Se₂Sn [Fd3̄m], free holes | r2SCAN + SOC (remark: The undoped crystal's own electrons and holes change the coefficient by 10 μV/K or more up to 10¹⁹ per cm³ at 600 K and up to 10²⁰ at 900 K, and the second set's often at heavier doping and lower temperature too. Those values, of which some even have their sign reversed, hang on the gap, and on giving electrons and holes the same relaxation time. r2SCAN usually makes a gap too narrow. HSE06 gives these bands a gap of 0.92 eV) | S (900 K, doping 1e+18 cm⁻³): -155 uV/K | S (900 K, doping 1e+19 cm⁻³): 0 uV/K | S (900 K, doping 1e+20 cm⁻³): 388 uV/K | S (900 K, doping 1e+21 cm⁻³): 227 uV/K
Al₂BiS₄ [P4/nnc], free holes | r2SCAN + SOC | S (900 K, doping 1e+18 cm⁻³): 738 uV/K | S (900 K, doping 1e+19 cm⁻³): 540 uV/K | S (900 K, doping 1e+20 cm⁻³): 342 uV/K | S (900 K, doping 1e+21 cm⁻³): 149 uV/K
As₄HfNi₃PdTiZr [Pm], free holes | HSE06 + SOC | S (900 K, doping 1e+18 cm⁻³): -13 uV/K | S (900 K, doping 1e+19 cm⁻³): -12 uV/K | S (900 K, doping 1e+20 cm⁻³): -4 uV/K | S (900 K, doping 1e+21 cm⁻³): 38 uV/K
Bi₂Mg₂Sr [P3̄m1], n-type conduction | HSE06 + SOC | S (900 K, doping 1e+18 cm⁻³): -287 uV/K | S (900 K, doping 1e+19 cm⁻³): -408 uV/K | S (900 K, doping 1e+20 cm⁻³): -250 uV/K | S (900 K, doping 1e+21 cm⁻³): -99 uV/K
As₃GeSi₂ [C2/m], free holes | HSE06 + SOC | S (900 K, doping 1e+18 cm⁻³): 614 uV/K | S (900 K, doping 1e+19 cm⁻³): 422 uV/K | S (900 K, doping 1e+20 cm⁻³): 224 uV/K | S (900 K, doping 1e+21 cm⁻³): 53 uV/K
β-AgVO3 [Cm], electrons | r2SCAN + SOC | S (900 K, doping 1e+18 cm⁻³): -819 uV/K | S (900 K, doping 1e+19 cm⁻³): -622 uV/K | S (900 K, doping 1e+20 cm⁻³): -424 uV/K | S (900 K, doping 1e+21 cm⁻³): -227 uV/K
CaGeO₈P₂ [C2/c], n-type conduction | HSE06 + SOC | S (900 K, doping 1e+18 cm⁻³): -629 uV/K | S (900 K, doping 1e+19 cm⁻³): -432 uV/K | S (900 K, doping 1e+20 cm⁻³): -248 uV/K | S (900 K, doping 1e+21 cm⁻³): -122 uV/K
AgGaSeS [I212121], holes | r2SCAN + SOC (remark: The undoped crystal's own electrons and holes change the coefficient by 10 μV/K or more up to 10¹⁸ per cm³ at 900 K, and the second set's often at heavier doping and lower temperature too. Those values hang on the gap, and on giving electrons and holes the same relaxation time. r2SCAN usually makes a gap too narrow. HSE06 gives these bands a gap of 1.83 eV) | S (900 K, doping 1e+18 cm⁻³): 763 uV/K | S (900 K, doping 1e+19 cm⁻³): 576 uV/K | S (900 K, doping 1e+20 cm⁻³): 379 uV/K | S (900 K, doping 1e+21 cm⁻³): 191 uV/K
ordered Mg₀.₅Zn₀.₅Te [Cm], n-type conduction | r2SCAN + SOC | S (900 K, doping 1e+18 cm⁻³): -492 uV/K | S (900 K, doping 1e+19 cm⁻³): -305 uV/K | S (900 K, doping 1e+20 cm⁻³): -169 uV/K
Ag3MoO3F3 [R3], holes | r2SCAN + SOC | S (900 K, doping 1e+18 cm⁻³): 816 uV/K | S (900 K, doping 1e+19 cm⁻³): 618 uV/K | S (900 K, doping 1e+20 cm⁻³): 419 uV/K | S (900 K, doping 1e+21 cm⁻³): 221 uV/K
GaLiO₈W₂ [P2/c], free holes | r2SCAN + SOC (remark: The holes are so heavy that they may hop rather than move in bands, which the calculation assumes) | S (900 K, doping 1e+18 cm⁻³): 870 uV/K | S (900 K, doping 1e+19 cm⁻³): 672 uV/K | S (900 K, doping 1e+20 cm⁻³): 474 uV/K | S (900 K, doping 1e+21 cm⁻³): 274 uV/K